First-principles data

1. AlInScZr [No. 139]: DFT-HSE06 unit-cell volume 329.5 Å³, number of atoms in the cell 16
2. NbS2 [No. 166]: rev-vdW-DF2 unit cell volume (hexagonal axes, 9 atoms) 176.7 Å³, volume per atom 19.63 Å³